Simulation summary

Q: What does DFT-r2SCAN give for Nb6Mo5Al intermetallic (Immm)?
A: The field gradient Vzz (Al) is 0.21 ×10²¹ V/m², the field gradient's asymmetry (Al) is 0.20, the quadrupole coupling size (Al) is 0.748 MHz and the highest NQR line (Al) is 0.223 MHz.

Task: estimate the DFT-PBEsol result for the C49 ZrSi2(151) surface.
Answer: surface energy 1.83 J/m²

Task: estimate the r2SCAN+U result for the calcium lanthanum manganese oxide CaLa2Mn3O9 (P-3c1).
Answer: field gradient Vzz (Ca) 2.69 ×10²¹ V/m², field gradient's asymmetry (Ca) 0.00, quadrupole coupling size (Ca) 2.65 MHz, highest NQR line (Ca) 0.568 MHz, field gradient Vzz (La) 5.86 ×10²¹ V/m² and field gradient's asymmetry (La) 0.00

Q: What does DFT-r2SCAN give for the lanthanum aluminum telluride La2AlTe (C2/m) (temperature: 300) (remark: without scattering by electrons or spins; metallic, and in good metals electrons carry most of the heat; the lattice part leaves out scattering by electrons, so may be too high)?
A: The lattice thermal conductivity in r2SCAN at 300 K in the best direction is 1.37 W/(m K), the mean lattice thermal conductivity with one isotope of each element at 300 K by the Boltzmann equation in r2SCAN is 1.29 W/(m K), the lattice thermal conductivity along a at 300 K by the Boltzmann equation in r2SCAN is 1.25 W/(m K), the lattice thermal conductivity along b at 300 K by the Boltzmann equation in r2SCAN is 1.26 W/(m K) and the lattice thermal conductivity along c at 300 K by the Boltzmann equation in r2SCAN is 1.35 W/(m K).

Task: estimate the r2SCAN+rVV10 result for the magnesium cadmium telluride MgCd7Te8 (F-43m) (at 300 K).
Answer: cubic forces at classical thermal displacements percent of harmonic 24 and four phonon percent of heat carrying phonons scattering 34

Task: estimate the CHGNet 0.3.0 (machine-learned potential) result for Bi5SbWO12 (P1).
Answer: volume 15.9 Å³ per atom

Q: What does DFT-HSE06 give for LiBC4N4 (P-43m)?
A: The calculated least direct gap is 8.12 eV.

Task: estimate the DFT-r2SCAN result for the magnesium palladium phosphide Mg2Pd6P (Immm).
Answer: mean Bader basin volume (Mg) 6.2 Å³, mean Bader basin volume (Pd) 20.1 Å³ and mean Bader basin volume (P) 10.8 Å³

Q: What does r2SCAN+rVV10 give for P63/mmc V2GaC(0001) on R-3c AlF3(01-12)?
A: The shortest distance across is 2.05 Å and the interface dipole is -1.21 eV.

Q: What does DFT-r2SCAN give for the (011) face of V2Cu intermetallic (Immm)?
A: The surface energy is 2.42 J/m².

Task: estimate the DD-r2SCANH result for Hg2Br3I (Cm) (at 0.5 GPa).
Answer: calculated smallest direct gap 3.745 eV

Q: What does r2SCAN+rVV10 give for a-Ti0.53Ga0.3Si0.17O1.85 (remark: a learned potential made the glass; this method failed its lab check; its conductivities tend to be low)?
A: The Allen-Feldman thermal conductivity (100 K) is 0.459 W/(m K), the Allen-Feldman thermal conductivity (150 K) is 0.645 W/(m K), the Allen-Feldman thermal conductivity (200 K) is 0.778 W/(m K), the Allen-Feldman thermal conductivity (250 K) is 0.874 W/(m K), the Allen-Feldman thermal conductivity (400 K) is 1.04 W/(m K) and the Allen-Feldman thermal conductivity (500 K) is 1.09 W/(m K).

Task: estimate the DFT-r2SCAN result for a Fe(S)⁰ center in RbFeS2O8 (P-3) (36-atom cell, from the pure elements) (remark: not the ground state; doubtful).
Answer: defect formation energy 3.21 eV

Q: What does r2SCAN+U give for the nickel cobalt fluoride NiCo2F6 (P4_2/mnm)?
A: The mean Bader charge (Ni) is 1.51 e, the mean Bader charge (Co) is 1.56 e and the mean Bader charge (F) is -0.77 e.

Task: estimate the r2SCAN with HSE06 band edges result for an In(i) center in strontium indium oxide Sr2In2O5 (C2/m).
Answer: unpaired electrons (charge +3) 0.00, unpaired electrons (charge +2) 1 and unpaired electrons (charge +1) 0.00

Q: What does DFT-r2SCAN give for Ca4ScZn5 intermetallic (P4/mmm)?
A: The states at the Fermi level per eV per atom of its element (Ca 3d) is 0.59, the states at the Fermi level per eV per atom of its element (Sc 3d) is 1.12 and the states at the Fermi level per eV per atom of its element (Zn 3d) is 0.007.

Task: estimate the DFT-r2SCAN result for the silver indium telluride AgIn5Te8 (P-42m).
Answer: electronic permittivity 9.36

Q: What does DFT-r2SCAN give for Pt2InGa (P21/m)?
A: The energy of formation is -0.68 eV per atom.

Q: What does DFT-r2SCAN give for Ti4GaPN2 (P-6m2)?
A: The electrons per atom (filled shells, Ti 3d) is 2.7, the band centre from the Fermi level (filled shells, Ti 3d) is -2.88 eV, the electrons per atom (filled shells, Ga 4s) is 1.2, the band centre from the Fermi level (filled shells, Ga 4s) is -6.36 eV, the electrons per atom (filled shells, Ga 4p) is 2.3 and the band centre from the Fermi level (filled shells, Ga 4p) is -2.88 eV.

Task: estimate the Stillinger-Weber (force field) result for Cd5HgS3Te3 (Cm).
Answer: shear modulus (Hill average) 25.07 GPa, Young's modulus (Hill average) 64.41 GPa, Poisson's ratio (Hill average) 0.284, longitudinal speed of sound in a polycrystal 3.754 km/s, transverse speed of sound in a polycrystal 2.061 km/s and elastic Debye temperature 222.4 K

Q: What does r2SCAN+U and HSE06 give for the magnesium vanadium oxide Mg2V3O8 (C2/m)?
A: The electronic permittivity is 4.54, the ionic permittivity is 20.2, the refractive index is 2.13, the birefringence is 0.441, the reflectance below the gap is 0.131 and the electronic polarisability is 17.8 Å³ per formula unit.

Q: What does DFT-r2SCAN give for a dilute P dopant in niobium silicide Nb3Si2 (P4/mbm) (remark: it replaces Si)?
A: The heat of solution at saturation is 0.68 eV and the change of volume is -1.7 Å³ per solute atom.

Q: What does DFT-r2SCAN give for Li2MgTl intermetallic (Fm-3m) (remark: metallic, and in good metals electrons carry most of the heat)?
A: The bulk over shear modulus is 1.49, the longitudinal sound speed is 3.28 km/s, the transverse sound speed is 1.95 km/s, the mean sound speed is 2.16 km/s, the Debye temperature is 242 K and the minimum lattice thermal conductivity is 0.57 W/(m K).

Task: estimate the DFT-HSE06 result for the sodium lead magnesium chloride NaPbMgCl6 (P-31c).
Answer: sizes of the largest moments within atomic spheres (Pb) 0.20 μB and sizes of the largest moments within atomic spheres (Cl) 0.11 μB

Q: What does DFT-PBEsol give for Ti7AlN2 (Fm-3m)?
A: The energy of formation is -0.94 eV per atom.

Q: What does r2SCAN and r2SCAN+rVV10 give for the indium selenide InSe3 (P1)?
A: The electronic permittivity is 8.53, the ionic permittivity is 5.72, the refractive index is 2.92, the birefringence is 0.403, the reflectance below the gap is 0.240 and the electronic polarisability is 19.6 Å³ per formula unit.

Task: estimate the r2SCAN+U result for Na2Mn3Cl8 (R-3m).
Answer: field gradient Vzz (Na) -0.48 ×10²¹ V/m², field gradient's asymmetry (Na) 0.00, quadrupole coupling size (Na) 1.20 MHz, highest NQR line (Na) 0.600 MHz, field gradient Vzz (Mn) 0.98 ×10²¹ V/m² and field gradient's asymmetry (Mn) 0.64

Task: estimate the DFT-r2SCAN result for the rubidium copper gallium fluoride RbCuGaF6 (C2) (at 300 K).
Answer: lattice thermal conductivity (a) 1.5 W/(m K), lattice thermal conductivity (b) 1.6 W/(m K) and lattice thermal conductivity (c) 0.83 W/(m K)

Task: estimate the DFT-r2SCAN result for Zr2Cu4Zn5 (Fmmm).
Answer: permittivity at 633 nm (ε1) -7.8 and permittivity at 633 nm (ε2) 25

Task: estimate the DFT-HSE06 result for Nb3WFe2 intermetallic (P4/mmm) (spins ferromagnetic).
Answer: density of states within about 0.4 eV of the Fermi level 0.561 states/eV per atom, spin polarisation near the Fermi level 20.38 % and largest spin moment on one atom 2.748 μB

Task: estimate the DFT-r2SCAN result for the potassium zinc beryllium fluoride KZnBe3F9 (P-6c2) (remark: signs depend on the cell's orientation).
Answer: electrons' part of the Pockels coefficient (r22) -0.07 pm/V

Task: estimate the DFT-r2SCAN result for the lanthanum aluminum silicide La2Al3Si2 (C2/m).
Answer: nearest neighbours (Si–Si) 2.42 Å, nearest neighbours (Al–Si) 2.70 Å and nearest neighbours (La–Si) 3.08 Å